DFT results

When Cm4CN [P4122] is calculated with r²SCAN+rVV10, the atomic volume is 22.6 A^3/atom.

We ran rMS-RPBEl on Ba2HfMoO6 [Fm-3m] and found that its atomic volume is 14.0 A^3/atom.

We ran PET-OMat-S (machine-learned potential) on InAlSe2 [Pnma] and found that its atomic volume is 29.7 A^3/atom.

We ran DFT-PBEsol on PbMgSe2 [Pmc21] and found that its atomic volume is 30.2 A^3/atom.

We ran DFT-r2SCAN on FrCu3O2 [P-3m1] and found that its atomic volume is 21.7 A^3/atom.

We ran r²SCAN+U on CuVO3 [R3c] and found that its atomic volume is 10.0 A^3/atom.

We ran DFT-r2SCAN on Sr3Gd4O9 [R3] and found that its atomic volume is 16.7 A^3/atom.

When Y2Rh2Sn [Immm] is calculated with DFT-r2SCAN, the atomic volume is 21.2 A^3/atom.

We ran MACE-MPA-0 (machine-learned potential) on Y2SiGe [Amm2] and found that its atomic volume is 22.4 A^3/atom.

When TiNb [Imma] is calculated with DFT-HSE06, the atomic volume is 17.4 A^3/atom.

When ZrNb [Pm-3m] is calculated with DFT (LDA), the atomic volume is 19.1 A^3/atom.

When Al5InAs6 [P-31m] is calculated with DFT (LDA), the atomic volume is 18.6 A^3/atom.

We ran r²SCAN+rVV10 on Na2SrCeTe4 [P2/m] and found that its atomic volume is 33.4 A^3/atom.

When InGaAsBi [P-4m2] is calculated with PBEsol+D3, the atomic volume is 29.2 A^3/atom.

We ran r²SCAN+rVV10 on Fr2PdTe2 [Immm] and found that its atomic volume is 39.2 A^3/atom.

We ran DFT-r2SCAN on Ta2Ir6C [Fm-3m] and found that its atomic volume is 14.1 A^3/atom.

When Ti2CuAl [P4/mmm] is calculated with DFT-r2SCAN, the atomic volume is 15.2 A^3/atom.

We ran DFT-r2SCAN on Sr2CeSnO6 [P21/c] and found that its atomic volume is 14.7 A^3/atom.

When BaNi2Cl6 [Fd-3m] is calculated with r²SCAN+U, the atomic volume is 25.4 A^3/atom.

When Mn5Pt6Cu [Immm] is calculated with DFT-r2SCAN, the atomic volume is 14.5 A^3/atom.

When Mn2Al2Si [P-3m1] is calculated with MACE-MPA-0 (machine-learned potential), the atomic volume is 14.4 A^3/atom.

We ran DFT-r2SCAN on Fe6ZnP4 [Amm2] and found that its atomic volume is 11.8 A^3/atom.

We ran DFT-r2SCAN on Al9Tl3N2 [P-3m1] and found that its atomic volume is 18.3 A^3/atom.

When TaW2 [Fmmm] is calculated with DFT-r2SCAN, the atomic volume is 16.5 A^3/atom.